{"formula": "HfSn3O8", "sg": "R-3m", "xc": "MACE-MPA-0 (machine-learned potential)", "unit cell volume (hexagonal axes) [Å³]": 561.8, "number of atoms in the cell": 36, "volume per atom [Å³]": 15.60}
{"formula": "chalcopyrite CdGeP2", "sg": "#122", "xc": "HSE06", "unit cell volume (Z = 4) [Å³]": 359.9}
{"formula": "Ca1 O6 Sr1 Zr2", "sg": "#99", "xc": "r2SCAN", "unit cell volume [Å³]": 142.9, "number of formula units Z": 1, "volume per atom [Å³]": 14.29}
{"formula": "Ag1 La1 Mg2", "sg": "#216", "xc": "PET-OMAD-S (machine-learned potential)", "unit cell volume (Z = 4) [Å³]": 390.0, "volume per atom [Å³]": 24.38}
{"formula": "cubic double perovskite Sr2MnWO6", "xc": "r2SCAN", "unit cell volume (Z = 4) [Å³]": 518.9}
{"formula": "In4 N2 P1 Sb1", "sg": "#1", "xc": "PBEsol", "unit cell volume [Å³]": 174.9, "number of atoms in the cell": 8}
{"formula": "As2 Cu2 K1", "sg": "#139", "xc": "r2SCAN+rVV10", "unit cell volume (10 atoms) [Å³]": 183.9}
{"formula": "InGaSbAs", "sg": "P3m1", "xc": "PBEsol", "unit cell volume (12 atoms) [Å³]": 341.2, "volume per atom [Å³]": 28.43}
{"formula": "N2 Rb1 Ta1", "sg": "#166", "xc": "rSCAN", "unit cell volume (hexagonal axes, 12 atoms) [Å³]": 174.8}
{"formula": "Al1 Zn2", "sg": "#71", "xc": "OFR2", "unit cell volume (Z = 2) [Å³]": 89.16}
{"formula": "F2 O2 W1", "sg": "#26", "xc": "r2SCAN+D4", "unit cell volume (10 atoms) [Å³]": 193.5}
{"formula": "face-centered tetragonal In", "xc": "r2SCAN", "unit cell volume (2 atoms) [Å³]": 52.60}
{"formula": "WAsI", "sg": "Pm", "xc": "rev-vdW-DF2", "unit cell volume (Z = 4) [Å³]": 281.0}
{"formula": "O4 Pt1 Ti1", "sg": "#109", "xc": "PBEsol", "unit cell volume [Å³]": 254.9, "number of atoms in the cell": 24}
{"formula": "S1 Sb4 Se1 Te4", "sg": "#6", "xc": "vdW-DF3-opt2", "unit cell volume [Å³]": 306.8, "number of formula units Z": 1}
{"formula": "Br6 K2 Te1", "sg": "#87", "xc": "HSE06", "unit cell volume [Å³]": 642.1, "number of formula units Z": 2}
{"formula": "As2 In5 P3", "sg": "#8", "xc": "PET-OMat-S (machine-learned potential)", "unit cell volume [Å³]": 553.5, "number of formula units Z": 2}
{"formula": "In1 Pd6 Sc1", "sg": "#123", "xc": "r2SCAN", "unit cell volume [Å³]": 126.7, "number of atoms in the cell": 8, "volume per atom [Å³]": 15.84}
{"formula": "C1 Si9", "sg": "#119", "xc": "PET-OMAD-S (machine-learned potential)", "unit cell volume (Z = 2) [Å³]": 355.5}
{"formula": "Ba2 S4 Sn1", "sg": "#11", "xc": "r2SCAN+SOC", "unit cell volume (14 atoms) [Å³]": 421.0, "volume per atom [Å³]": 30.07}
{"formula": "Bi1 Ir1 Te1", "sg": "#31", "xc": "MACE-MPA-0 (machine-learned potential)", "unit cell volume [Å³]": 151.4, "number of atoms in the cell": 6, "volume per atom [Å³]": 25.23}
{"formula": "Al6 Mo1 Nb1", "sg": "#12", "xc": "LDA", "unit cell volume [Å³]": 238.6, "number of formula units Z": 2, "volume per atom [Å³]": 14.91}
{"formula": "F4 Ta1", "sg": "#139", "xc": "r2SCAN+D4", "unit cell volume (Z = 2) [Å³]": 132.8}
{"formula": "Ba3 Ge1 S5", "sg": "#215", "xc": "r2SCAN", "unit cell volume [Å³]": 290.8, "number of formula units Z": 1, "volume per atom [Å³]": 32.31}